Simulation summary

At the r²SCAN level, SnMn2Tl2S6 (C2/m, No. 12) shows a main component Vzz of the EFG tensor at Tl of -11.2 ×10²¹ V/m², a ηQ(Tl) of 0.12, a main component Vzz of the EFG tensor at Mn of 0.49 ×10²¹ V/m², a ηQ(Mn) of 0.02, an unsigned quadrupole coupling constant (QCC) of Mn of 3.94 MHz and a highest NQR transition frequency for Mn of 1.18 MHz.

At the r²SCAN level, SnSr2O4 (P4_2/ncm, No. 138) shows an elastic stiffness constant C11 of 169 GPa, an elastic stiffness constant C12 of 95.2 GPa, an elastic stiffness constant C13 of 90.8 GPa, an elastic stiffness constant C33 of 221 GPa, an elastic stiffness constant C44 of 59.6 GPa and an elastic stiffness constant C66 of 80.3 GPa.

At the GGA-PBEsol level, Sn2CdPb2S5 (R-3m, No. 166) (-0.75% biaxial strain in the (0001) plane) (remark: without LO-TO splitting) shows a top zone-centre optical mode of 240 cm-1.

According to GGA-PBEsol, SrAuZn11 (P-1) has a near-Fermi-level density of states (DOS, window half-width ≈ 0.4 eV) of 0.323 states/eV per atom.

At the r²SCAN+U level, Ba2SrCr2O6 (I4/mmm) shows a distance to the convex hull of 18 meV per atom and a ρ of 5.76 g/cm3.

According to r²SCAN, LiSr2Pt4Ge3 (P-4m2) has an optical dielectric constant (real part, 633 nm) of -6.6 and an ε″(633 nm) of 10.

At the r²SCAN level, AuNi4 (I4/m, No. 87) shows a saturation magnetic polarisation Js of 0.56 T and a DOS spin polarization at EF of -77 %. When Ni0.8Au0.2 (alloy, fcc, Fm-3m) is measured, the saturation magnetisation is 0.225 T (298 K, 1150 Å thick film, VSM).

At the PET-OMat-S (machine-learned potential) level, GaIn3As3Sb (Pm, No. 6) (-1.5% uniaxial strain along [001]) shows a lowest ω_opt(Γ) (< 0 if imaginary) of 32.82 cm-1.

According to Boltzmann equation in PET-MAD, on a structure that the potential relaxed and DFT didn't, SnCa2O4 (P-62m, No. 189) (temperature: 300) has a κC/(κP + κC) at 300 K (phonon BTE, ML potential) of 17.02 %, a fraction of the scattering of heat-carrying phonons arising from four-phonon (4ph) processes at 300 K in a Boltzmann transport calculation with a machine learning interatomic potential (MLIP) of 11.7 %, a phonon MFP at 50% of cumulative κL at 300 K from the Boltzmann transport equation with an MLIP of 9.0 nm, a lattice thermal conductivity along the a axis at 300 K from the Boltzmann transport equation with a machine learning interatomic potential of 2.33 W/(m K), a lattice thermal conductivity along the b axis at 300 K from the Boltzmann transport equation with a machine-learning potential of 2.33 W/(m K) and a κL,c(300 K) from MLIP + phonon BTE of 7.30 W/(m K).

According to r²SCAN, TiV3W2 (P-3m1) has a main component Vzz of the EFG tensor at Ti of 0.85 ×10²¹ V/m², a ηQ(Ti) of 0.00, an unsigned quadrupole coupling constant (QCC) of Ti of 5.05 MHz, a highest NQR transition frequency for Ti of 1.08 MHz, a main component Vzz of the EFG tensor at V of 1.19 ×10²¹ V/m² and a ηQ(V) of 0.14.

At the r²SCAN level, Cu2ZnGeTe4 (I-42m) shows a lowest ω_opt(Γ) (< 0 if imaginary) of 55.30 cm-1.

At the r²SCAN+rVV10 level, BaAl(BO3)F2 (P63/m) shows a shear modulus μ of 47 GPa and an elastic modulus of 119 GPa.